Simulation summary

Within PBE, PdZr (Cmcm) is found to have a unit cell volume (8 atoms) of 154.0 Å³.
Within SevenNet-0 (machine-learned potential), beta-Fe₂O₃ is found to have a volume of the unit cell of 875.3 Å³, a number of formula units Z of 16 and a volume per atom of 10.94 Å³.
HfTa4VO3 (Pmn21) was studied in PBE, where its conventional cell volume equals 260.6 Å³ and its number of formula units Z equals 2.
Within PET-MAD-S 1.6 (machine-learned potential), CsI₄MgRb (Cmcm) is found to have a volume of the conventional unit cell (Z = 4) of 1270 Å³ and a volume per atom of 45.36 Å³.
Within optB88-vdW, LaSiO (R-3m) is found to have a unit-cell volume (hexagonal axes) of 369.3 Å³ and a number of formula units Z of 6.
Within GFN1-xTB (tight binding), GeO₈Ti₃ (R3m) is found to have a cell volume (hexagonal axes, 36 atoms) of 755.5 Å³ and a volume per atom of 20.99 Å³.
Within PBE+D3(BJ), S₃SeSi₂ (Cm) is found to have a unit-cell volume (12 atoms) of 297.1 Å³.
Sc5InN6 (Cmmm) was studied in r2SCAN, where its unit cell volume equals 280.4 Å³, its number of atoms in the cell equals 24 and its volume per atom equals 11.68 Å³.
Within optB88-vdW, HfSe₄Ti (P2/m) is found to have a unit cell volume (6 atoms) of 145.1 Å³ and a volume per atom of 24.19 Å³.
Within r2SCAN, InMg₂NaSe₄ (Ama2) is found to have a unit cell volume of 900.8 Å³, a number of formula units Z of 4 and a volume per atom of 28.15 Å³.
Within PBEsol, Cd2La2CuAgP4 (Cm) is found to have a unit cell volume (20 atoms) of 420.8 Å³.
Within r2SCAN+rVV10, PbPuTe₂ (R3̄m) is found to have a unit cell volume (hexagonal axes) of 404.0 Å³ and a number of atoms in the cell of 12.
Pd₄Se₅Te₃ (P3m1) was studied in LDA, where its unit cell volume equals 245.8 Å³ and its number of atoms in the cell equals 12.
Within PBE, BiCa₄Zn (P4mm) is found to have a cell volume (Z = 1) of 197.0 Å³.
Within PET-OMAD-S (machine-learned potential), Al₂CaSe₄ (I4̄) is found to have a cell volume of 354.5 Å³ and a number of atoms in the cell of 14.
Within r2SCAN, CaInMgSr (F4̄3m) is found to have a unit cell volume of 507.4 Å³ and a number of formula units Z of 4.